First-principles data

Formula & Symmetry & Case & experimental value & Method & Bulk modulus [GPa] \\
\hline
Mo5MgS8 & F-43m & at the lattice parameters of MgMo5Se8 & - & DFT-PBEsol & 59 \\
MgSb2S4 & C2/m & - & - & r²SCAN+rVV10 & 29 \\
Sn2FeY2 & C2/m & - & - & DFT-r2SCAN & 75 \\
eta-Fe3Nb3N & Fd-3m & - & - & DFT-r2SCAN & 217 \\
Zn6Pd5Ni & Cmmm & - & - & DFT-r2SCAN & 162 \\
PdRhSrO6 & P312 & - & - & PET-OMat-S (machine-learned potential) & 91 \\
ScFePt2 & I4/mmm & - & - & DFT-r2SCAN & 176 \\
La4As3Se & I4/mmm & - & - & r²SCAN+rVV10 & 74 \\
Ca2ZnGa3 & Cm & - & - & DFT-r2SCAN & 56 \\
ScB3O6 & C2 & - & - & DFT-r2SCAN & 80 \\
Y3Ni6Si5 & Immm & - & - & DFT-r2SCAN & 143 \\
InZr3C & Cmcm & - & - & DFT-r2SCAN & 129 \\
Sn2Au2Li3 & P-4m2 & - & - & DFT-r2SCAN & 64 \\
PtTe2 & R-3m & - & - & r²SCAN+rVV10 & 40 \\
AgKCsSb & P21/m & - & - & MACE-MPA-0 (machine-learned potential) & 15 \\
Ag4Ti5 & P4/nmm & - & - & DFT-r2SCAN & 116 \\
NaInI4O12 & P21/c & - & - & r²SCAN+rVV10 & 42 \\
WRh2Ba3O9 & P63/mmc & - & - & DFT-r2SCAN & 144 \\
Au4Cu3 & I4/mmm & - & - & DFT-r2SCAN & 154 \\
Mo4WNb3 & P4/mmm & - & - & DFT-r2SCAN & 242 \\
CrLiGe2O6 pyroxene & - & - & - & revPBE & 89 \\
AlGaCu & P4/nmm & - & - & PET-MAD-S 1.6 (machine-learned potential) & 94 \\
Cu2RhFe & I-4m2 & - & - & DFT-r2SCAN & 188 \\
Ni6InSn & P-6m2 & - & - & DFT-PBEsol & 184 \\
MgCl2·2H2O & C2/m & - & - & r²SCAN+rVV10 & 28 \\
Fe2Hf3Si3 & Cmcm & - & - & DFT-r2SCAN & 159 \\
Al3Mn2Nb3 & Immm & - & - & DFT-r2SCAN & 122 \\
Mn2SiO4 & I-42d & - & Mn2SiO4 (Pnma): bulk modulus = 128.9 GPa (300 K, adiabatic, isotropic average) & r²SCAN+U & 108 \\
Yb3Ir3Ga8 & Immm & - & - & DFT-r2SCAN & 97 \\
SrBaS2O8 & P-3m1 & - & - & DFT-PBEsol & 52 \\
GaY6P2S3 & C2/m & - & - & DFT-r2SCAN & 84 \\
Nb5Cr & Cmmm & - & - & DFT-PBEsol & 189 \\